First-principles data

ZrS₃(001)/PbS(110) interface
functional: r²SCAN+rVV10 with HSE06 band edges
valence band lineup (ZrS₃ measured from PbS): -1.80 eV

cubic Sr-Y-Co compound SrY₃Co (space group #221)
functional: r2SCAN
unscreened free-carrier plasma energy ħω_p: 2.16 eV
energy of the lowest-lying plasmon: 10.66 eV
Q_LSP (−ε′/ε″) at 633 nm: 0.23
solar absorptance at zero transmittance: 44 %
T_vis of a 10 nm film: 30 %
interband ε2 averaged over 800–2500 nm: 27